Calculated properties

r2SCAN+rVV10 run on non-crystalline Si–Zr–O (31 at.% Si, 2.3 at.% Zr and 66.7 at.% O) (remark: a learned potential made the glass; this method failed its lab check; its conductivities tend to be low) finished: κ_AF(300 K) = 0.874 W/mK, thermal diffusivity D at room temperature = 0.522 mm²/s
r2SCAN+rVV10 run on amorphous B46H29C15N10 at 2.484 g/cm³ (remark: a learned potential made the glass; the glass is under strong stress; this method failed its lab check; its conductivities tend to be low) finished: κ_AF(300 K) = 1.59 W/mK, thermal diffusivity D at room temperature = 0.639 mm²/s
r2SCAN+rVV10 run on non-crystalline In–Ge–Si–O (18.2 at.% In, 10.9 at.% Ge, 7.3 at.% Si and 63.6 at.% O) (remark: a learned potential made the glass; this method failed its lab check; its conductivities tend to be low) finished: κ_AF(300 K) = 0.632 W/mK, thermal diffusivity D at room temperature = 0.277 mm²/s
r2SCAN+rVV10 run on non-crystalline GaGeTeSe (atomic ratio Ga:Ge:Te:Se = 17:14:12:57) (remark: a learned potential made the glass; this method failed its lab check; its conductivities tend to be low) finished: κ_AF(300 K) = 0.152 W/mK, thermal diffusivity D at room temperature = 0.115 mm²/s
r2SCAN+rVV10 run on amorphous Hf51La29Sc20 oxynitride with 50% N (remark: a learned potential made the glass; this method failed its lab check; its conductivities tend to be low) finished: κ_AF(300 K) = 0.741 W/mK, thermal diffusivity D at room temperature = 0.329 mm²/s
r2SCAN+rVV10 run on amorphous Si59Mg33Al8 oxide (remark: a learned potential made the glass; this method failed its lab check; its conductivities tend to be low) finished: κ_AF(300 K) = 1.02 W/mK, thermal diffusivity D at room temperature = 0.491 mm²/s
r2SCAN+rVV10 run on non-crystalline GeSbSe (atomic ratio Ge:Sb:Se = 20:22:58) (remark: a learned potential made the glass; this method failed its lab check; its conductivities tend to be low) finished: κ_AF(300 K) = 0.159 W/mK, thermal diffusivity D at room temperature = 0.120 mm²/s
r2SCAN+rVV10 run on amorphous Si69Al20Zr11 oxynitride with 31% N (remark: a learned potential made the glass; this method failed its lab check; its conductivities tend to be low) finished: κ_AF(300 K) = 1.01 W/mK, thermal diffusivity D at room temperature = 0.496 mm²/s
r2SCAN+rVV10 run on non-crystalline SiN:H (41.5 at.% Si, 53.5 at.% N and 5 at.% H, 2.8 g/cm3) (remark: a learned potential made the glass; this method failed its lab check; its conductivities tend to be low) finished: κ_AF(300 K) = 1.37 W/mK, thermal diffusivity D at room temperature = 0.683 mm²/s
r2SCAN+rVV10 run on amorphous Ge7Se62Te31 (remark: a learned potential made the glass; this method failed its lab check; its conductivities tend to be low) finished: κ_AF(300 K) = 0.134 W/mK, thermal diffusivity D at room temperature = 0.108 mm²/s
r2SCAN+rVV10 run on amorphous La80Zr13Hf7 oxide (remark: a learned potential made the glass; this method failed its lab check; its conductivities tend to be low) finished: κ_AF(300 K) = 0.756 W/mK, thermal diffusivity D at room temperature = 0.349 mm²/s
r2SCAN+rVV10 run on non-crystalline Zn–Sn–Al–O (25.9 at.% Zn, 13.6 at.% Sn, 3 at.% Al and 57.5 at.% O) (remark: a learned potential made the glass; this method failed its lab check; its conductivities tend to be low) finished: κ_AF(300 K) = 0.808 W/mK, thermal diffusivity D at room temperature = 0.304 mm²/s
r2SCAN+rVV10 run on amorphous Ge45Ga16Se39 (remark: a learned potential made the glass; this method failed its lab check; its conductivities tend to be low) finished: κ_AF(300 K) = 0.260 W/mK, thermal diffusivity D at room temperature = 0.166 mm²/s
r2SCAN+rVV10 run on non-crystalline Si–Sr–O–N (36.9 at.% Si, 3.6 at.% Sr, 23.8 at.% O and 35.7 at.% N) (remark: a learned potential made the glass; this method failed its lab check; its conductivities tend to be low) finished: κ_AF(300 K) = 1.02 W/mK, thermal diffusivity D at room temperature = 0.534 mm²/s
r2SCAN+rVV10 run on non-crystalline Si–La–O–N (32.5 at.% Si, 6.7 at.% La, 32.2 at.% O and 28.6 at.% N) (remark: a learned potential made the glass; this method failed its lab check; its conductivities tend to be low) finished: κ_AF(300 K) = 0.875 W/mK, thermal diffusivity D at room temperature = 0.450 mm²/s
r2SCAN+rVV10 run on amorphous Si57H43 at 1.873 g/cm³ (remark: a learned potential made the glass; this method failed its lab check; its conductivities tend to be low) finished: κ_AF(300 K) = 0.463 W/mK, thermal diffusivity D at room temperature = 0.269 mm²/s